Simulation summary

At the HSE06 with spin–orbit coupling level, holes in K2CuVS4 in Fddd shows a thermoelectric power (TEP) at 300 K with doping of 1e+18 per cubic centimetre of 662 μV/K, a thermoelectric power (TEP) at 300 K with doping of 1e+19 per cubic centimetre of 464 μV/K, a thermoelectric power (TEP) at 300 K with doping of 1e+20 per cubic centimetre of 269 μV/K and a thermoelectric power (TEP) at 300 K with doping of 1e+21 per cubic centimetre of 100 μV/K. According to r2SCAN with spin–orbit coupling, n-type conduction in ordered GeSe0.875S0.125 in P-1, #2 (remark: The undoped crystal's own electrons and holes change the coefficient by 10 μV/K or more up to 10¹⁸ per cm³ at 900 K, and the second set's often at heavier doping and lower temperature too. Those values hang on the gap, and on giving electrons and holes the same relaxation time. r2SCAN usually makes a gap too narrow. HSE06 gives these bands a gap of 1.39 eV) has a thermoelectric power (TEP) at 300 K with doping of 1e+18 per cubic centimetre of -459 μV/K, a thermoelectric power (TEP) at 300 K with doping of 1e+19 per cubic centimetre of -271 μV/K, a thermoelectric power (TEP) at 300 K with doping of 1e+20 per cubic centimetre of -144 μV/K and a thermoelectric power (TEP) at 300 K with doping of 1e+21 per cubic centimetre of -29 μV/K. At the HSE06 with spin–orbit coupling level, n-type conduction in CdTlCl3 in Pnma, #62 shows a thermoelectric power (TEP) at 300 K with doping of 1e+18 per cubic centimetre of -539 μV/K, a thermoelectric power (TEP) at 300 K with doping of 1e+19 per cubic centimetre of -340 μV/K, a thermoelectric power (TEP) at 300 K with doping of 1e+20 per cubic centimetre of -143 μV/K and a thermoelectric power (TEP) at 300 K with doping of 1e+21 per cubic centimetre of -23 μV/K. At the r2SCAN with spin–orbit coupling level, p-type carriers in ordered In0.5Ga0.5S in I4/mcm, #140 (remark: The undoped crystal's own electrons and holes change the coefficient by 10 μV/K or more up to 10²⁰ per cm³ at 300 K, up to 10²⁰ at 600 K and up to 10²⁰ at 900 K, and the second set's often at heavier doping and lower temperature too. Those values, of which some even have their sign reversed, hang on the overlap, and on giving electrons and holes the same relaxation time. r2SCAN can close a real gap. HSE06 gives these bands no gap) shows a thermoelectric power (TEP) at 300 K with doping of 1e+18 per cubic centimetre of 0 μV/K, a thermoelectric power (TEP) at 300 K with doping of 1e+19 per cubic centimetre of 6 μV/K, a thermoelectric power (TEP) at 300 K with doping of 1e+20 per cubic centimetre of 49 μV/K and a thermoelectric power (TEP) at 300 K with doping of 1e+21 per cubic centimetre of 47 μV/K. At the HSE06 with spin–orbit coupling level, p-type carriers in HfP2O7 in Pa-3, #205 (remark: The holes are so heavy that they may hop rather than move in bands, which the calculation assumes) shows a thermoelectric power (TEP) at 300 K with doping of 1e+18 per cubic centimetre of 780 μV/K, a thermoelectric power (TEP) at 300 K with doping of 1e+19 per cubic centimetre of 582 μV/K, a thermoelectric power (TEP) at 300 K with doping of 1e+20 per cubic centimetre of 383 μV/K and a thermoelectric power (TEP) at 300 K with doping of 1e+21 per cubic centimetre of 181 μV/K. According to HSE06 with spin–orbit coupling, n-type conduction in Ga2Ge2O7 in C2/m, #12 has a thermoelectric power (TEP) at 300 K with doping of 1e+18 per cubic centimetre of -336 μV/K, a thermoelectric power (TEP) at 300 K with doping of 1e+19 per cubic centimetre of -154 μV/K and a thermoelectric power (TEP) at 300 K with doping of 1e+20 per cubic centimetre of -42 μV/K. According to HSE06 with spin–orbit coupling, n-type conduction in ZrHfON2 in I4mm, #107 has a thermoelectric power (TEP) at 300 K with doping of 1e+18 per cubic centimetre of -496 μV/K, a thermoelectric power (TEP) at 300 K with doping of 1e+19 per cubic centimetre of -299 μV/K, a thermoelectric power (TEP) at 300 K with doping of 1e+20 per cubic centimetre of -112 μV/K and a thermoelectric power (TEP) at 300 K with doping of 1e+21 per cubic centimetre of -14 μV/K. At the r2SCAN with spin–orbit coupling level, electrons in Sn(PF6)F in P1 shows a thermoelectric power (TEP) at 300 K with doping of 1e+18 per cubic centimetre of -568 μV/K, a thermoelectric power (TEP) at 300 K with doping of 1e+19 per cubic centimetre of -371 μV/K, a thermoelectric power (TEP) at 300 K with doping of 1e+20 per cubic centimetre of -184 μV/K and a thermoelectric power (TEP) at 300 K with doping of 1e+21 per cubic centimetre of -57 μV/K. At the r2SCAN with spin–orbit coupling level, n-type conduction in YKTe2 in R-3m, #166 shows a thermoelectric power (TEP) at 300 K with doping of 1e+18 per cubic centimetre of -537 μV/K, a thermoelectric power (TEP) at 300 K with doping of 1e+19 per cubic centimetre of -340 μV/K, a thermoelectric power (TEP) at 300 K with doping of 1e+20 per cubic centimetre of -158 μV/K and a thermoelectric power (TEP) at 300 K with doping of 1e+21 per cubic centimetre of -45 μV/K. According to HSE06 with spin–orbit coupling, electrons in Ag3TaTe4 in P-43m has a thermoelectric power (TEP) at 300 K with doping of 1e+18 per cubic centimetre of -621 μV/K, a thermoelectric power (TEP) at 300 K with doping of 1e+19 per cubic centimetre of -423 μV/K, a thermoelectric power (TEP) at 300 K with doping of 1e+20 per cubic centimetre of -230 μV/K and a thermoelectric power (TEP) at 300 K with doping of 1e+21 per cubic centimetre of -68 μV/K.